Calculated properties

Formula & Symmetry & System & Theory & Remark & Result \\
\hline
YSc2S3 & P-3m1 & -3% uniaxial strain along [11-20] & GGA-PBEsol & - & density of states within about 0.2 eV of the Fermi level 0.451 states/eV per atom; energy relative to the unstrained cell 5.377 meV/atom; uniaxial stress, positive in tension -3.111 GPa \\
ZnGa2 & Fm-3m & - & r²SCAN & doubtful & density of states within about 0.2 eV of the Fermi level 0.322 states/eV per atom; mean Fermi velocity 13.38 10⁵ m/s \\
Cu2CdSnTe4 & Pmm2 & - & r²SCAN & - & density of states within about 0.2 eV of the Fermi level 0.069 states/eV per atom \\
SrPd2SiAs & I4mm & - & MS1 & - & density of states within about 0.2 eV of the Fermi level 0.459 states/eV per atom \\
Ti2Cu3 & Cmcm & - & GGA-PBEsol & - & density of states within about 0.2 eV of the Fermi level 0.729 states/eV per atom; spin polarisation near the Fermi level -8.96 %; largest spin moment on one atom 0.291 μB \\
WRu4Ag3 & I4/mmm & - & r²SCAN & - & density of states within about 0.2 eV of the Fermi level 1.183 states/eV per atom; shear modulus (Hill average) 80.96 GPa; Young's modulus (Hill average) 214.9 GPa; elastic constant C11 301.7 GPa; elastic constant C12 154.8 GPa; elastic constant C13 176.3 GPa \\
CaCo2SiGa & I4mm & - & GGA-PBEsol & - & density of states within about 0.2 eV of the Fermi level 0.555 states/eV per atom; shear modulus (Hill average) 58.89 GPa; Young's modulus (Hill average) 149.2 GPa; elastic constant C11 177.1 GPa; elastic constant C12 77.44 GPa; elastic constant C13 75.51 GPa \\
BaLa2Ga3 & P4/mmm & on the lattice of CaLa2Ga3 & r²SCAN & - & density of states within about 0.2 eV of the Fermi level 0.678 states/eV per atom \\